r²SCAN run on tetragonal Ca₂Pt₃AgSn₄ in P4̄m2 finished: principal component of the electric field gradient at the calcium site = 0.81 ×10²¹ V/m², Ca quadrupolar asymmetry parameter ηQ = 0.49, Ca NQCC (absolute value) = 0.795 MHz, frequency of the uppermost Ca NQR line = 0.166 MHz, principal component of the electric field gradient at the silver site = 2.03 ×10²¹ V/m², Ag quadrupolar asymmetry parameter ηQ = 0.00
r²SCAN run on Sr2NiZnGa2 in Ibam finished: real part of the dielectric constant at a wavelength of 633 nm = -6.0, optical dielectric constant (imaginary part, 633 nm) = 15
r²SCAN+U run on monoclinic NaMnZr₂F₁₁(100) slab in C2/m, outermost layer half a layer of F, subsurface F finished: F surface-atom displacement along the outward normal, referenced to the slab center = -0.03 Å
DD-RSH-CAM run on monoclinic Sr₃W₂O₉ in C2/c, vanadium atom occupying a W lattice site finished: (0/−) defect level above the top of the valence band = 2.29 eV, (0/−) defect level below the bottom of the conduction band = 3.16 eV, (−/2−) defect level above the top of the valence band = 3.28 eV, (−/2−) defect level below the bottom of the conduction band = 2.18 eV
HSE06 + spin-orbit coupling run on 3R-WSe₂ in R3m, holes finished: thermopower S with 1e+18 carriers/cm³ at 600 K = 614 μV K⁻¹, thermopower S with 1e+19 carriers/cm³ at 600 K = 416 μV K⁻¹, thermopower S with 1e+20 carriers/cm³ at 600 K = 226 μV K⁻¹, thermopower S with 1e+21 carriers/cm³ at 600 K = 64 μV K⁻¹
r²SCAN run on tetragonal YMn₂Si₂ in I4/mmm finished: principal component of the electric field gradient at the yttrium site = -4.00 ×10²¹ V/m², Y quadrupolar asymmetry parameter ηQ = 0.00, principal component of the electric field gradient at the manganese site = 0.72 ×10²¹ V/m², Mn quadrupolar asymmetry parameter ηQ = 0.00, Mn NQCC (absolute value) = 5.77 MHz, frequency of the uppermost Mn NQR line = 1.73 MHz
r²SCAN+rVV10 run on tetragonal Al₂SiTe in I4̄2d finished: ΔEf = -0.18 eV per atom
r²SCAN with HSE06 band edges run on cubic Rb₂PdF₆ in Fm3̄m, S atom occupying a F lattice site finished: emission FWHM at 300 K for hole capture in charge state -1 = 0.44 eV
r²SCAN+rVV10 run on Ti(101̄0) on a monoclinic ZrO₂(110) substrate (remark: this method failed a lab check: work of separation) finished: work of separation per unit area = 2.77 J m⁻²
EAM (force field) run on hexagonal Cu₃Ag in P6̄m2 finished: Voigt–Reuss–Hill shear modulus = 23.27 GPa, aggregate Young's modulus Y (VRH) = 65.39 GPa, c11 = 138.8 GPa, c12 = 106.6 GPa, c13 = 86.44 GPa, c33 = 206.0 GPa
r²SCAN run on monoclinic GaAl₂N₃ in Cc finished: me* at 32° from the (100) plane normal = 0.29 mₑ, electron effective mass along b = 0.29 mₑ, electron effective mass along a direction 32° from [001] = 0.30 mₑ
a model fitted to full electron-phonon transport (PBEsol, on bands fitted to HSE06's, with spin-orbit coupling) run on cubic BAs in F4̄3m finished: optimal orientation-averaged p-type S²σ from a model fitted to full e-ph matrix elements = 100 μW/(cm K²)
r²SCAN with HSE06 band edges run on AuGa₂/AlGaN₂(0001̄) (remark: this method failed its lab check) finished: electron Schottky barrier = 2.02 eV, hole Schottky barrier = 2.16 eV
r²SCAN + spin-orbit coupling run on monoclinic FeSbS in P2₁/c, holes (remark: The undoped crystal's own electrons and holes change the coefficient by 10 μV/K or more up to 10¹⁸ per cm³ at 600 K and up to 10²⁰ at 900 K, and the second set's often at heavier doping and lower temperature too. Those values, of which some even have their sign reversed, hang on the gap, and on giving electrons and holes the same relaxation time. r2SCAN usually makes a gap too narrow) finished: thermopower S with 1e+18 carriers/cm³ at 600 K = 568 μV K⁻¹, thermopower S with 1e+19 carriers/cm³ at 600 K = 602 μV K⁻¹, thermopower S with 1e+20 carriers/cm³ at 600 K = 408 μV K⁻¹, thermopower S with 1e+21 carriers/cm³ at 600 K = 216 μV K⁻¹
r²SCAN run on hexagonal SrLa₁₁ in P6/mmm finished: bulk modulus = 22 GPa
r²SCAN run on ScGaN2 in C2/m, (010) surface, 4.6 Å film (remark: doubtful: the cell's symmetry or starting geometry may have kept it from a lower structure) finished: avg. NN distance rNN = 2.029 Å, film thickness t from the outermost nuclear positions = 3.075 Å, shortest interatomic distance = 1.970 Å